Simulation summary

crystal  space group  theory  result
Ba3HfO9Pb2  P4/mmm  DFT-r2SCAN  cell volume (Z = 1) 230.0 Å³
AgHfZn2  Fm-3m  PBEsol+SOC  cell volume 255.7 Å³; number of atoms in the cell 16; volume per atom 15.98 Å³
Al3Ru2  I4/mmm  PET-MAD-S 1.6 (machine-learned potential)  unit cell volume 135.7 Å³; number of formula units Z 2
AuPtSn8  C222  PET-OMat-S (machine-learned potential)  cell volume 514.5 Å³; number of atoms in the cell 20; volume per atom 25.72 Å³
AgAuSc  I4mm  DFT-r2SCAN  unit cell volume (Z = 2) 110.4 Å³
PtRuZr6  I4/mmm  DFT-r2SCAN  unit-cell volume 327.0 Å³; number of atoms in the cell 16; volume per atom 20.44 Å³
LiMnO4  Cmcm  r2SCAN+U  unit cell volume (24 atoms) 285.1 Å³
EuH2LuO4  P21/m  r2SCAN+rVV10  volume of the unit cell 174.7 Å³; number of atoms in the cell 16
MoS2Te2Ti  P-6m2  r2SCAN+rVV10  unit cell volume 132.6 Å³; number of atoms in the cell 6; volume per atom 22.10 Å³
GaIn2N6Sc3  P3m1  r2SCAN+D3(BJ)  cell volume V 169.3 Å³; number of formula units Z 1
NaLiTl2Te4  I-42m  HSEsol  unit cell volume 497.6 Å³; number of formula units Z 2; volume per atom 31.10 Å³
Cd6STe5  P3m1  r2SCAN+rVV10  unit cell volume 394.8 Å³; number of atoms in the cell 12